tetragonal Hf<sub>2</sub>TiN<sub>3</sub> [I4/mmm]; r2SCAN; DOS(E<sub>F</sub>) 0.34 per eV per atom
orthorhombic Ca<sub>2</sub>MgIr<sub>2</sub>Al [Ibam]; r2SCAN; closest Ir–Al contact distance 2.50 Å; closest Mg–Ir contact distance 2.66 Å; closest Ca–Ir contact distance 2.99 Å
ZnB12O14(OH)10 [P21/c], on the r2SCAN+rVV10 structure; DD-r2SCANH with spin-orbit coupling; calculated band gap E<sub>g</sub> 10.58 eV
IrRe3 [Pm-3m]; HSE06; E<sub>f</sub> -0.13 eV per atom
rhombohedral Lu<sub>6</sub>SeO<sub>12</sub> [R-3]; r2SCAN; oxygen 2p occupation number per atom 4.9; centre of gravity of the occupied O 2p states with respect to the top of the valence band -2.45 eV
Na(110) deposited on Ta-terminated TaN(10−12) (tungsten carbide type); r2SCAN+rVV10; interface separation energy 1.40 J m-2; min(W<sub>sep</sub>, 2γ_metal) 0.53 J m-2; equilibrium contact angle 0 °; interfacial distance 2.42 Å
orthorhombic Ba<sub>2</sub>PdPtGe<sub>6</sub> [Amm2]; PBEsol; lowest Γ-point phonon frequency excluding acoustic modes (imaginary reported as negative) 80.95 cm^-1
orthorhombic Th<sub>3</sub>NbN<sub>6</sub> [Cmc2<sub>1</sub>]; r2SCAN; spontaneous magnetization 0.070 T; spin polarization at the Fermi level -74 %
orthorhombic TmCoC<sub>2</sub> [Amm2]; r2SCAN; shear modulus 108 GPa; elastic modulus (E) 272 GPa; Poisson ratio 0.26; ρ 9.16 g/cm³; bulk modulus −V(∂P/∂V) 178 GPa; universal elastic anisotropy index 0.49
monoclinic In<sub>6</sub>Se<sub>7</sub> [P2<sub>1</sub>/m]; PBEsol; ρ 6.28 g/cm³; energy above the lowest-energy combination of other phases 13 meV per atom; D(E<sub>F</sub>) 0.02 per eV per atom
Ca3(BO3)As [P63/mmc]; r2SCAN; shear modulus 48 GPa; elastic modulus (E) 118 GPa
ScSbTe3 [R3m]; r2SCAN+rVV10; net magnetic moment μ 0.00 μ_B/atom
triclinic CaV(BO<sub>3</sub>)<sub>2</sub> [P-1]; r2SCAN+U; single-crystal elastic constant C24 -14.0 GPa; single-crystal elastic constant C25 -20.6 GPa; single-crystal elastic constant C26 -1.3 GPa; single-crystal elastic constant C34 0.8 GPa; single-crystal elastic constant C35 -0.4 GPa; single-crystal elastic constant C36 -2.4 GPa
orthorhombic MoNiIr [Imm2]; r2SCAN; mean atoms-in-molecules (AIM) basin volume for Mo 12.6 Å3; mean atoms-in-molecules (AIM) basin volume for Ni 10.9 Å3; mean atoms-in-molecules (AIM) basin volume for Ir 16.7 Å3
monoclinic BiSBr [P2<sub>1</sub>/m], -0.8% (100) biaxial strain; HSE06+D3; calculated band gap E<sub>g</sub> 2.17 eV; vs observed: unstrained BiSBr (Pnma): optical gap 1.96 eV (optical absorption)
D022 TaPd3 [I4/mmm]; r2SCAN; lattice parameter a 3.895 Å; unit-cell parameter c 8.004 Å; ρ 13.68 g/cm³; mean nearest-neighbour distance 2.754 Å; smallest first-neighbour distance of palladium 2.754 Å; maximum first-shell Pd–neighbour separation r<sub>max</sub> 2.792 Å; vs observed: a = 3.88, c = 7.978 Å (D022)